Compound; Space group; Case; Theory; Isomer shift δ at the Os site referred to the iridium-189 source [mm/s]
Th2OsZn; P21/m; 189Os Mössbauer spectrum; r2SCAN meta-GGA; -2.05
OsTc2O8; P-3m1; Mössbauer hyperfine parameters of 189Os; r2SCAN+rVV10; 1.31
ReB2-type OsB2; -; Mössbauer hyperfine parameters of 189Os; r2SCAN meta-GGA; 0.42
KOs2O8; P-1; Mössbauer hyperfine parameters of 189Os; r2SCAN+rVV10; -3.06
RbNaOsF6; P312; Mössbauer hyperfine parameters of 189Os; r2SCAN meta-GGA; 1.53